Computed values

Mg6Se5S (C2/m), at 300 K by DFT (r2SCAN) → median phonon MFP for thermal transport 42 nm, median group velocity of heat-carrying phonons 3.3 km s⁻¹, κ-weighted median phonon relaxation time 14 ps